GeSbSe4 (space group C2/m) by r²SCAN+rVV10 → net magnetization 0.0 μB per atom
cesium iridium oxide Cs4IrO4 (space group C2/m, #12) by r²SCAN shifted to the HSE06 gap → refractive index extrapolated to infinite wavelength 1.94, high-frequency dielectric constant 3.77, n(589 nm) 2.05, optical birefringence (λ → ∞) 0.222, birefringence at a wavelength of 589 nm 0.288, threshold energy for direct absorption of 1 per micrometer 2.31 eV